Compound	Symmetry	Method	Result
Lu2YSc3O9	P3m1	r2SCAN	conventional cell volume (15 atoms) 181.0 Å³
Na2SrNpO4	P2/m	r2SCAN	conventional cell volume 121.0 Å³; number of atoms in the cell 8
C16H12N2O3	P-1	r²SCAN+rVV10	conventional cell volume 614.5 Å³; number of atoms in the cell 66; volume per atom 9.310 Å³
ZrIr5P	P4/mmm	r²SCAN+SOC	conventional cell volume (Z = 1) 105.1 Å³